Simulation summary

| crystal | symmetry | case | theory | remark | result |
|---|---|---|---|---|---|
| cubic barium fluoride (111)/rhombohedral SnSb2Te4(0001) | - | - | r²SCAN+rVV10 with HSE06 band edges | - | valence offset (film less substrate) -4.22 eV; conduction offset (film less substrate) 4.39 eV |
| Ti2NbIr | P42/mmc, no. 131 | 193Ir Mössbauer spectrum | DFT (r2SCAN) | - | isomer shift against Ir metal (Ir) 1.87 mm/s |
| CoSeBr | P-1 | S substituting for Se, 1 in 12 | PBEsol+DMFT | - | largest lasting moment of a d shell in the paramagnet 0.045 μB; largest instantaneous moment of a d shell 1.333 μB |
| AcTeF | P-6m2, no. 187 | - | hybrid DFT (HSE06) | - | theoretical least direct gap 1.76 eV; theoretical band gap with spin-orbit coupling 1.43 eV; theoretical least direct gap with spin-orbit coupling 1.43 eV |
| Ag2MnGeTe4 | I-42m, no. 121 | 300 K | r²SCAN+rVV10 | - | frequency below which heat is carried in 100 nm grains (50%) 35 cm-1; frequency below which heat is carried in 100 nm grains (90%) 84 cm-1 |
| InGaSnO5 | P2/m, no. 10 | holes | r²SCAN+SOC | The holes are so heavy that they may hop rather than move in bands, which the calculation assumes | Seebeck coefficient at 900 K (doping 1e+18 per cm³) 873 μV/K; Seebeck coefficient at 900 K (doping 1e+19 per cm³) 675 μV/K; Seebeck coefficient at 900 K (doping 1e+20 per cm³) 476 μV/K; Seebeck coefficient at 900 K (doping 1e+21 per cm³) 278 μV/K |
| Y3GeO7 | C2221, no. 20 | - | DFT (r2SCAN) | - | energy above hull 92 meV/atom; cohesive energy 6.38 eV/atom; density 5.41 g/cm³ |
| K4PaO5 | P-1 | - | DFT (r2SCAN) | - | hole mass (at 20° from [011]) 17 m_e; hole mass (at 12° from the normal to the bc plane) 24 m_e; hole mass (at 9° from [01−1]) 26 m_e |
| Cu2InGaSe4 | I-42m, no. 121 | - | DFT (r2SCAN) | without LO-TO splitting | highest zone-center phonon 251 cm⁻¹ |
| EuAl2Ge | Pnma, no. 62 | - | DFT (r2SCAN) | - | states at the Fermi level 0.13 per eV per atom |
| K2Li2GeO4 | P-1 | - | hybrid DFT (HSE06) | - | theoretical least direct gap 5.44 eV; theoretical band gap with spin-orbit coupling 5.37 eV |
| cubic strontium ferrate(IV) | - | - | DFT (r2SCAN) | - | magnon bandwidth 280 meV |
| Ag2InBS4 | I-4, no. 82 | - | DFT (r2SCAN) | - | mean on site force constant (Ag) 45 N/m; mean on site force constant (In) 154 N/m; mean on site force constant (B) 203 N/m; mean on site force constant (S) 164 N/m |
| CuAlO(AsO4) | P21/c, no. 14 | - | r²SCAN and HSE06 | - | static dielectric constant 5.8 |
| lutetium orthoborate | P63/m, no. 176 | - | DFT (r2SCAN) | - | strain at the best match to GaN(0001) that keeps its symmetry 1.1 %; smallest cell that fits GaN(0001) within 2% 35 Å²; strain at the best simple match to GaN(0001) that keeps its symmetry 1.1 %; strain at the best simple match to GaN(0001) 1.1 % |
| HfTiN (23.3% Hf) | Fm-3m, no. 225 | random alloy | DFT (r2SCAN) | - | volume 10.1 Å³ per atom |
| platinum(II) sulfate | I222, no. 23 | - | r²SCAN+rVV10 | - | volume 13.3 Å³ per atom |
| alpha-quartz silicon(IV) oxide | - | H_i–V_Si pair | PBE0 | v_Si–H_i(-3) may not be converged | transition level above valence band (-2/-3) 4.93 eV |
| film of monoclinic manganese phosphorus trisulfide (001) on hexagonal molybdenum ditelluride (0001) | - | - | r²SCAN+rVV10 | - | work of separation 0.291 J/m²; shortest distance across 3.87 Å; interface dipole -0.111 eV |
| Ni5Zn2AlB2 | P4/mbm, no. 127 | - | DFT (r2SCAN) | - | states at the Fermi level 0.47 per eV per atom |
| CaMg2Au2 | P2/m, no. 10 | - | r²SCAN+rVV10 | - | density of states within about 0.4 eV of the Fermi level 0.428 states/eV per atom |
| Li5UO6 | C2/m, no. 12 | - | DFT (r2SCAN) | - | nearest neighbours (U–O) 2.01 Å; nearest neighbours (Li–O) 2.07 Å |
| CaMgPd2In4 | Amm2 | - | DFT (r2SCAN) | - | width of hyperbolic range 0.00 eV; mean interband ε2 from 800 to 2500 nm 38 |
| Sr2CuAg4Al5 | Amm2, no. 38 | - | DFT (r2SCAN) | - | interband ε2 (3 eV) 13; interband ε2 (5 eV) 4.3 |